Computed values

Within r2SCAN meta-GGA, Sr7In3O2 [I4/mmm] is found to have a volume of the unit cell (Z = 2) of 747.8 Å³.
trigonal Hg₃Zn₃SeTe₅ [P3m1, trigonal] was studied in GGA-PBEsol, where its volume of the unit cell (Z = 1) equals 361.2 Å³.
tetragonal Ag₂PtPd [P4/mmm, tetragonal] was studied in MS1, where its volume of the unit cell (4 atoms) equals 62.93 Å³.
Ag2BeSiO4 [Pc] was studied in GGA-PBEsol, where its volume of the unit cell equals 177.4 Å³ and its number of atoms in the cell equals 16.
Within r2SCAN meta-GGA, monoclinic PtAu₂Sn₄ [C2/m, monoclinic] is found to have a volume of the unit cell (14 atoms) of 323.0 Å³.
Within GGA-PBEsol, FeSi-type RhSn is found to have a volume of the unit cell of 135.5 Å³ and a number of atoms in the cell of 8.
Within r2SCAN meta-GGA, tetragonal Y₆ScIn [P4/mmm, tetragonal] is found to have a volume of the unit cell of 241.3 Å³ and a number of formula units Z of 1.
Within r2SCAN meta-GGA, tetragonal PtSn₄ [P4/nbm, tetragonal] is found to have a volume of the unit cell (10 atoms) of 239.9 Å³.
trigonal Hg₃Mg₃Se₅Te [P3m1, trigonal] was studied in GGA-PBEsol, where its volume of the unit cell equals 343.0 Å³ and its number of atoms in the cell equals 12.
Within HSE06 hybrid DFT, orthorhombic PtZn₇Cd [Fmm2, orthorhombic] is found to have a volume of the unit cell (Z = 4) of 550.6 Å³.
cubic Co₃S₄ [Fd3̄m, cubic] was studied in GGA-PBEsol, where its volume of the unit cell equals 765.8 Å³ and its number of atoms in the cell equals 56.
Within r2SCAN meta-GGA, tetragonal LuNi₄P₂ [P4₂/mnm, tetragonal] is found to have a volume of the unit cell (Z = 2) of 173.3 Å³.
triclinic Li₂MgGeSe₃S [P1, triclinic] was studied in N12, where its volume of the unit cell equals 184.2 Å³ and its number of formula units Z equals 1.
tetragonal CsIF [I4/mmm, tetragonal] was studied in r2SCAN+rVV10, where its volume of the unit cell (12 atoms) equals 397.2 Å³.
Within PET-OMAD-S (machine-learned potential), tetragonal Na₂CuInP₂ [P4̄m2, tetragonal] is found to have a volume of the unit cell (6 atoms) of 117.2 Å³.
Within rev-vdW-DF2, monoclinic IClF₆ [Cm, monoclinic] is found to have a volume of the unit cell (16 atoms) of 255.9 Å³.
Within r2SCAN+rVV10, tetragonal AgGa₂AsSe₂ [I4̄m2, tetragonal] is found to have a volume of the unit cell (12 atoms) of 286.4 Å³.
PtAg15 [P-6m2] was studied in r2SCAN meta-GGA, where its volume of the unit cell equals 274.6 Å³ and its number of formula units Z equals 1.
orthorhombic BiPO₄ [Pbcn, orthorhombic] was studied in PET-OMat-S (machine-learned potential), where its volume of the unit cell equals 301.2 Å³ and its number of formula units Z equals 4.
orthorhombic K₂ZnSe₂ [Ibam, orthorhombic] was studied in r2SCAN+rVV10, where its volume of the unit cell equals 574.0 Å³ and its number of atoms in the cell equals 20.
rhombohedral Th₂CN [R3̄m, rhombohedral] was studied in r2SCAN meta-GGA, where its volume of the unit cell (hexagonal axes, Z = 3) equals 220.9 Å³.
HfVPd10 [C2/m] was studied in r2SCAN meta-GGA, where its volume of the unit cell (Z = 2) equals 362.0 Å³.
Within vdW-DF2, 1T-PtTe₂ (remark: doubtful: it relaxed to a cell whose proportions differ from the given one's by over 8%) is found to have a volume of the unit cell of 92.91 Å³ and a number of formula units Z of 1.
orthorhombic Li₃PSe₄ [Pmn2₁, orthorhombic] was studied in PBE0, where its volume of the unit cell (16 atoms) equals 370.5 Å³.
cubic perovskite CsCdF₃ [Pm3̄m, cubic] was studied in PBE+SOC, where its volume of the unit cell equals 91.97 Å³, its number of atoms in the cell equals 5 and its volume per atom equals 18.39 Å³.
orthorhombic Cu₅Al₂Si [Pbam, orthorhombic] was studied in r2SCAN meta-GGA, where its volume of the unit cell equals 196.8 Å³, its number of atoms in the cell equals 16 and its volume per atom equals 12.30 Å³.
trigonal Tl₂CrF₆ [P3̄m1, trigonal] was studied in CHGNet 0.3.0 (machine-learned potential), where its volume of the unit cell equals 148.2 Å³ and its number of formula units Z equals 1.
orthorhombic YNbPt₂Sn₂ [Pmn2₁, orthorhombic] was studied in r2SCAN meta-GGA, where its volume of the unit cell (Z = 2) equals 263.6 Å³ and its volume per atom equals 21.97 Å³.
Within r2SCAN meta-GGA, tetragonal V₁₅OsB₁₆ [P4̄m2, tetragonal] is found to have a volume of the unit cell (Z = 2) of 576.0 Å³ and a volume per atom of 9.000 Å³.
orthorhombic Hf₂Cu₂GeSiBiSb [I2₁2₁2₁, orthorhombic] was studied in PET-OMat-S (machine-learned potential), where its volume of the unit cell equals 608.3 Å³ and its number of atoms in the cell equals 32.
LaAc3O4Te2 [C2/m] was studied in HSE06 hybrid DFT, where its volume of the unit cell (40 atoms) equals 958.8 Å³.
Within GFN1-xTB (tight binding), tetragonal InGa₃P₄ [P4̄m2, tetragonal] is found to have a volume of the unit cell of 185.2 Å³, a number of atoms in the cell of 8 and a volume per atom of 23.15 Å³.